{"formula": "tetragonal CoPtCuAl₆", "sg": "P4mm", "xc": "MACE-MPA-0 (machine-learned potential)", "volume of the conventional unit cell (Z = 1) [Å³]": 145.9}
{"formula": "trigonal Cs₃Cd₂PaO₆", "sg": "P-3m1", "xc": "r2SCAN", "conventional cell volume (12 atoms) [Å³]": 287.6}
{"formula": "monoclinic In₂Ga₂N₃As", "sg": "Cm", "xc": "LDA", "unit cell volume (Z = 2) [Å³]": 251.4, "volume per atom [Å³]": 15.71}
{"formula": "cubic TiTcRhSn", "sg": "F-43m", "xc": "r2SCAN", "unit cell volume (16 atoms) [Å³]": 249.0}
{"formula": "rhombohedral Ta₂V₃Ni", "sg": "R-3m", "xc": "PET-OMat-S (machine-learned potential)", "unit cell volume (hexagonal axes, Z = 3) [Å³]": 262.7}
{"formula": "orthorhombic MgIr₂Pb₂", "sg": "Pmmn", "xc": "r2SCAN+rVV10+SOC", "volume of the unit cell [Å³]": 200.3, "number of atoms in the cell": 10}
{"formula": "tetragonal AgBiSe₂", "sg": "I4₁/amd", "xc": "PET-OMat-S (machine-learned potential)", "unit cell volume [Å³]": 406.9, "number of atoms in the cell": 16}
{"formula": "YZrCu2In2", "sg": "P-6m2", "xc": "PBEsol", "volume of the conventional unit cell (Z = 1) [Å³]": 118.7}